Calculated properties

With r²SCAN, we obtain for Mg3Rh3PtBi [R-3m] a magnetic moment of 0.00 μB per atom. Calculations on LaY4CoI8 [P4/m] with r²SCAN+U+rVV10 yield a magnetic moment of 0.00 μB per atom. With r²SCAN, we obtain for stannite-type SnMgCu₂S₄ a magnetic moment of 0.00 μB per atom. With r²SCAN+rVV10, we obtain for monoclinic BiBaKTe [P2₁/m] a magnetic moment of 0.00 μB per atom. With r²SCAN+U, we obtain for triclinic TiLi₂SiO₅ [P1̄] a magnetic moment of 0.00 μB per atom. With LDA, we obtain for Co3Se4 [C2/m] a magnetic moment of 0.03 μB per atom. Calculations on orthorhombic MgNa₅SiAs [Pmma] with GGA-PBE yield a magnetic moment of 0.00 μB per atom. Calculations on cubic EuCl₂ [Fm3̄m] with r²SCAN+rVV10 yield a magnetic moment of 2.33 μB per atom. With r²SCAN, we obtain for monoclinic Hf₂InSbO₈ [C2/c] a magnetic moment of 0.00 μB per atom. Calculations on tetragonal PdRb₃F₅ [P4/mbm] with r²SCAN yield a magnetic moment of 0.00 μB per atom. Calculations on monoclinic WTeO₅ [P2/c] with r²SCAN+rVV10 yield a magnetic moment of 0.00 μB per atom. With r²SCAN, we obtain for orthorhombic NiCu₄O₅ [Pmmn] a magnetic moment of 0.00 μB per atom.